At the r²SCAN+rVV10 level, SrCu2Te2 (#164) shows a nearest neighbours (Cu–Te) of 2.63 Å and a nearest neighbours (Sr–Te) of 3.27 Å.
At the r²SCAN+D3(BJ) level, Na2SiSeO6 (#146) shows a mean electron effective mass of 0.68 electron masses.
At the DFT (r2SCAN) level, Y3Mg3CuAu2 (#189) shows a states at Fermi level with spin-orbit coupling of 0.64 per eV per atom.
According to hybrid DFT (HSE06), Cu3AsS4 (#215) has a density of states within about 0.4 eV of the Fermi level of 0.139 states/eV per atom.
According to DFT (r2SCAN), TiNi7 (#187) has a colour CIELAB (L*) of 82, a colour CIELAB (a*) of 0.00, a colour CIELAB (b*) of 0.00 and a colour CIELAB (C*) of 0.00.
According to a learned potential, harmonic, on a structure that the potential relaxed and DFT didn't, Ba6NiHf5O18 (#166) has a lowest optical phonon at Γ (negative if imaginary) by a learned potential of -32 cm⁻¹, a highest phonon at Γ without the LO shift by a learned potential of 853 cm⁻¹, a lowest phonon among the waves that double the cell (negative if imaginary) by a learned potential of -38 cm⁻¹, a most imaginary phonon (negative, or 0 if there is none) by a learned potential of -38 cm⁻¹ and a top of the phonon spectrum by a learned potential of 854 cm⁻¹.
According to DFT (r2SCAN), LaMg2InSi (I4mm) has a bulk modulus of 59 GPa.
According to r²SCAN+rVV10, WTe3 (#14) has a bulk modulus of 40 GPa.
At the r²SCAN+rVV10 level, Pt2RhTe6 (P-31m) shows a field gradient Vzz (Rh) of 3.40 ×10²¹ V/m², a field gradient's asymmetry (Rh) of 0.00, a field gradient Vzz (Te) of -14.6 ×10²¹ V/m² and a field gradient's asymmetry (Te) of 0.07.
At the r²SCAN+SOC level, p-type carriers in barium indate (Ba2In2O5) (#46) shows a highest power factor over relaxation time (300 K) of 7.0 ×10¹⁰ W/(m K² s), a highest power factor over relaxation time (600 K) of 13 ×10¹⁰ W/(m K² s) and a highest power factor over relaxation time (900 K) of 18 ×10¹⁰ W/(m K² s).
According to sX-LDA, wurtzite cadmium sulfide (#186) (+4.5% shear strain between [0001] and [11-20]) has a calculated band gap of 1.7 eV. Experimentally, unstrained CdS (P63mc) has a band gap of 2.4 eV (bulk).
At the DFT (PBEsol) level, HfScCu (#107) shows a lowest optical phonon at the zone centre (negative if imaginary) of 126.0 cm⁻¹.
According to DFT (r2SCAN), Mo2FeRu2Si (#187) has a largest atomic moment of 3.00 μB, a magnetisation of 0.00 T, a size of the spin polarisation at Fermi level of 0.00 % and a lead of parallel spins over the best other order of -87 meV per magnetic atom.
At the r²SCAN+U level, RbBaCrF6 (#74) shows a net magnetic moment of 0.3 μB per atom.
At the GW (G0W0 from r²SCAN) level, FeSnF6 (#2) shows a calculated band gap of 3.3 eV.
At the DFT (r2SCAN) level, Chevrel phase CeMo6S8 shows a band centre from the Fermi level (filled shells, S 3p) of -3.93 eV.
At the DFT (r2SCAN) level, La4O3N (#65) shows a resistivity times mean free path along worst axis of 13.5 ×10⁻¹⁶ Ω m².
At the RS-DDH level, Ba2SrCaS4 (#65) shows a calculated band gap of 3.8 eV.
According to r²SCAN0, NdScO3 (Pnma) has a static dielectric constant of 21. Experimentally, it has a static permittivity of 27 (perovskite, polycrystal).
At the r²SCAN+rVV10 level, Cs2Mn3S4 (#21) shows a mean electron effective mass of 1.80 electron masses.
According to hybrid DFT (HSE06), a Pb self-interstitial in tetragonal lead titanate (#99) (remark: further charges may be stable) has a zero phonon line (electron capture at charge +3) of 1.76 eV, a relaxation energy (electron capture at charge +3) of 0.48 eV, an emission peak if radiative (electron capture at charge +3) of 1.28 eV and an emission width at 300 K (electron capture at charge +3) of 0.50 eV.
At the DFT (r2SCAN) level, La2Cu2Si (#65) shows a field gradient Vzz (La) of 16.2 ×10²¹ V/m², a field gradient's asymmetry (La) of 0.25, a quadrupole coupling size (La) of 80.9 MHz, a highest NQR line (La) of 17.2 MHz, a field gradient Vzz (Cu) of 6.56 ×10²¹ V/m² and a field gradient's asymmetry (Cu) of 0.45.
According to DFT (r2SCAN), molybdenum trioxide (MoO3) (#7) has a powder d of 35.7 pm/V, a largest d with pump and harmonic polarised alike of 48.0 pm/V and a Miller ratio of 0.461 pm/V.
According to r²SCAN shifted to the HSE06 gap, Cu3OF5 (#7) has a calculated onset above band gap of 0.06 eV, an onset of direct absorption at 10 per μm of 2.22 eV, a direct absorption at 589 nm of 0.00 per μm and an efficiency of an ideal solar cell 0.5 μm thick by direct absorption of 18.9 %.
At the r²SCAN+U level, MgCr3Am4O12 (#2) shows a volume of 11 Å³ per atom.
At the DFT (r2SCAN) level, NiCu2P (#160) shows a field gradient Vzz (Ni) of -2.93 ×10²¹ V/m², a field gradient's asymmetry (Ni) of 0.00, a quadrupole coupling size (Ni) of 11.5 MHz, a highest NQR line (Ni) of 5.74 MHz, a field gradient Vzz (P) of 2.21 ×10²¹ V/m² and a field gradient's asymmetry (P) of 0.00.
According to r²SCAN shifted to the HSE06 gap, silver dichromate (Ag2Cr2O7) (#12) has a refractive index at 589 nm (along a) of 2.84, a refractive index at 589 nm (along b) of 3.78 and a refractive index at 589 nm (perpendicular to the ab plane) of 3.85.
According to r²SCAN+rVV10, BaAu2SnSe3S (#1) has a mean electron effective mass of 0.40 electron masses.
According to r²SCAN+rVV10 with HSE06 band edges, a Tl-on-Pb substitution in lead bromide iodide (PbIBr) (#62) has an emission width at 300 K (electron capture at charge 0) of 0.48 eV.
According to HSE12, Ti2ZnSn (#139) has a lowest optical phonon at the zone centre (negative if imaginary) of 158.2 cm⁻¹.
According to DFT (r2SCAN), LaPt4B (P6/mmm) has a shear modulus of 70 GPa and a Young's modulus of 188 GPa.
According to r²SCAN with HSE06 band edges, Ti3SiC2 on InAs(001) (remark: this method failed a lab check: a barrier's change between two contacts on one III–V crystal; this method failed a lab check: a barrier's change between two nitrides or other such compounds on Si or Ge) has an electron barrier of -0.520 eV and a hole barrier of 0.770 eV.